Computed values

DFT (PBEsol) run on RuAl2 in Pnma finished: cell volume V (Z = 4) = 165.7 Å³
r2SCAN+U run on ZnCrSF5 in P1 finished: cell volume V (16 atoms) = 257.9 Å³
DFT (r2SCAN) run on BaUPt2 in Pmmn finished: conventional cell volume (8 atoms) = 212.1 Å³
hybrid DFT (HSE06) run on WC in P21/m finished: unit cell volume (Z = 2) = 44.66 Å³, volume per atom = 11.17 Å³
hybrid DFT (HSE06) run on BeCdO2 in I-42d finished: unit cell volume = 166.8 Å³, number of atoms in the cell = 16
SevenNet-0 (machine-learned potential) run on Ti5BSn3 in P63/mcm finished: volume of the unit cell = 312.1 Å³, number of formula units Z = 2
MS1 run on AgCu2 in Immm finished: cell volume = 79.28 Å³, number of atoms in the cell = 6
PET-OMAD-S (machine-learned potential) run on Sr5Al9 in R-3m finished: unit cell volume (hexagonal axes) = 1030 Å³, number of atoms in the cell = 42
PET-OMat-S (machine-learned potential) run on CoCuSnBi in P3m1 finished: unit cell volume (4 atoms) = 76.80 Å³
DFT (r2SCAN) run on RbRuO3 in R-3m finished: cell volume (hexagonal axes) = 458.3 Å³, number of atoms in the cell = 30, volume per atom = 15.28 Å³
DFT (r2SCAN) run on RuNiAl2 in Fm-3m finished: cell volume V (16 atoms) = 199.8 Å³
DFT (r2SCAN) run on Cu3TiSe4 in P-43m finished: unit cell volume (8 atoms) = 178.4 Å³
r2SCAN+rVV10 run on NaBSe2 in I-4 finished: unit cell volume (40 atoms) = 833.2 Å³, volume per atom = 20.83 Å³
r2SCAN+rVV10 run on SrRhBi2 in Immm finished: unit cell volume (Z = 8) = 869.1 Å³
DFT (r2SCAN) run on ScFeP in Pnma finished: volume of the conventional unit cell (12 atoms) = 173.4 Å³
DFT (r2SCAN) run on Li2Sr3Si2 in Pbcm finished: volume of the conventional unit cell (28 atoms) = 751.8 Å³